At the a test of r²SCAN+rVV10's magnetic order (no splitting calculated) level, VCl<sub>2</sub> (vanadous chloride) (Fd-3m) shows a mean AM spin splitting at the HSE06 level of 0.000 eV.
According to a test of r²SCAN+rVV10's magnetic order (no splitting calculated), KMnP (P4/nmm) has a mean AM spin splitting at the HSE06 level of 0.000 eV.
At the a test of r²SCAN's magnetic order (no splitting calculated) level, KMo2Cl7 (C2) shows a mean AM spin splitting at the HSE06 level of 0.000 eV.
According to a test of r²SCAN+U's magnetic order (no splitting calculated), monoclinic KTi2F7 (P2/m, #10) has a mean AM spin splitting at the HSE06 level of 0.000 eV.
According to hybrid DFT (HSE06), Fe(OH)2F (C2) has a mean AM spin splitting at the HSE06 level of 0.071 eV.
At the a test of r²SCAN+rVV10's magnetic order (no splitting calculated) level, Cs<sub>2</sub>MnS<sub>2</sub> (Ibam) shows a mean AM spin splitting at the HSE06 level of 0.000 eV.
According to a test of r²SCAN+U+rVV10's magnetic order (no splitting calculated), Mo3SeBr7 (P3m1) has a mean AM spin splitting at the HSE06 level of 0.000 eV.
According to a test of r²SCAN+U's magnetic order (no splitting calculated), wilhelmkleinite (ZnFe<sub>2</sub>(AsO<sub>4</sub>)<sub>2</sub>(OH)<sub>2</sub>) has a mean AM spin splitting at the HSE06 level of 0.000 eV.
According to a test of r²SCAN+U+rVV10's magnetic order (no splitting calculated), WOCl<sub>2</sub> (tungsten(IV) oxydichloride) (P4<sub>2</sub>/mcm) has a mean AM spin splitting at the HSE06 level of 0.000 eV.
At the a test of r²SCAN+U's magnetic order (no splitting calculated) level, CoMn2O5(OH) (Pmn21) shows a mean AM spin splitting at the HSE06 level of 0.000 eV.